Simulation summary

According to r2SCAN+rVV10, KSr2AcS4 (space group P2/m) has an average Bader charge of K of 0.78 e, an average Bader charge of Sr of 1.53 e, an average Bader charge of Ac of 2.06 e and an average Bader charge of S of -1.47 e.

At the r2SCAN with HSE06 band edges level, In-site Sn (Sn_In) in ZnInPS (space group R3m) (at the allowed chemical potentials that minimize its formation energy) (remark: further charges may be stable) shows a defect formation energy ΔHD,q (q = +1, EF = EV) of -0.87 eV and a defect formation energy ΔHD,q (q = -1, EF = EV) of 2.83 eV.